Simulation summary

amorphous Si16.9P8.6Y7.6O66.8 by r2SCAN+rVV10 (remark: a learned potential made the glass; this method failed its lab check; its conductivities tend to be low) => Allen–Feldman (AF) thermal conductivity at room temperature 0.689 W m⁻¹ K⁻¹, thermal diffusivity at room temperature 0.369 mm²/s
Sc6SiGeC2 [Fm-3m], +0.8% biaxial strain in the (001) plane by DFT (r2SCAN) => average volume per atom 17.6 Å³ per atom
AuTi3S6 [R-3] by DFT (r2SCAN) => mean Au Bader volume 19.8 Å³, mean Ti Bader volume 8.9 Å³, mean S Bader volume 24.1 Å³
Sr3Mg2Bi4 [C2/m] by r2SCAN+rVV10 => 44 component of the elastic stiffness tensor in Voigt notation 27.7 GPa, 55 component of the elastic stiffness tensor in Voigt notation 23.2 GPa, 66 component of the elastic stiffness tensor in Voigt notation 18.3 GPa, 15 component of the elastic stiffness tensor in Voigt notation 4.1 GPa, 25 component of the elastic stiffness tensor in Voigt notation -1.1 GPa, 35 component of the elastic stiffness tensor in Voigt notation 5.3 GPa
Rh5Ge [C2/m], at 9 GPa by vdW-DF-cx => theoretical bandgap 0.00 eV
NaScSn2O6 [R3] by DFT (r2SCAN) => electron band mass 0.40 m_0
MgB2O4 [P21], N on O's site by r2SCAN, against HSE06's band edges => donor energy level below the bottom of the conduction band 7.19 eV, EA − EV 3.40 eV, depth of the deepest energy level introduced by nitrogen 3.40 eV
C18H10S4 [P-1] by r2SCAN+D3(BJ) => softest optical mode frequency at q = 0 (negative if unstable) 42.62 cm^-1
TiV2C3 (131) [C2/m] by the study of adsorption in HSE06+D4 (starting from r2SCAN's structures) => ΔE_ads of H (HSE06-D4) -0.10 eV, ΔE_ads of N (HSE06-D4) -0.03 eV, hydrogen adsorption energy minus nitrogen adsorption energy using HSE06 with the D4 dispersion correction -0.07 eV
BaI2·2H2O [C2/c] by r2SCAN shifted to the HSE06 gap => static index of refraction (electronic only) 1.88, high-frequency dielectric constant 3.54, 589 nm refractive index 1.93, static electronic birefringence 0.040, optical anisotropy Δn (589 nm) 0.041, Abbe coefficient 26
MgAu5As [P4/mmm] by DFT (r2SCAN) => mean Mg Bader volume 5.6 Å³, mean Au Bader volume 21.4 Å³, mean As Bader volume 17.6 Å³
NaAgF4 [I4/mcm] by DFT (r2SCAN) => energy above hull (E_hull) 0.0 meV atom⁻¹, cohesive energy 3.13 eV per atom, density 4.35 g/cm3; vs lab value: density 4.23 g/cm³ (KBrF4 type, powder, X-ray density)
BaHfAs2 (11-20) [R-3m], 4.0 Å slab by hybrid DFT (HSE06) => theoretical lowest direct band-gap energy E_dir 1.625 eV
RbBrO3 [R3m] by DFT (r2SCAN) => αe 4.44, polaron binding energy E_pol (electron) 127 meV, electron effective mass including polaronic renormalisation 2.7 m_0, Fröhlich electron-phonon coupling parameter for holes 7.58, effective LO phonon energy ħω_LO 27 meV
Y3Ge4(001) grown on hexagonal Si3N4(10-10) by r2SCAN+rVV10 => d_min (film–substrate) 2.00 angstrom, interface dipole -2.34 eV
LiHfPdIn [F-43m], temperature: 300 by Boltzmann equation in r2SCAN => orientation-averaged phonon thermal conductivity at room temperature from r²SCAN Boltzmann transport calculations 11.61 W m⁻¹ K⁻¹, lowest directional κL at room temperature (r2SCAN, phonon BTE) 11.61 W m⁻¹ K⁻¹, ratio of largest to smallest principal lattice thermal conductivity at room temperature from the phonon Boltzmann equation at the r²SCAN level 1.00, mean relative spectral width of the phonon modes at room temperature from Boltzmann transport theory at the r²SCAN level 0.51 %, fraction of the phonon thermal conductivity carried by interband tunneling at room temperature (r2SCAN BTE) 1.84 %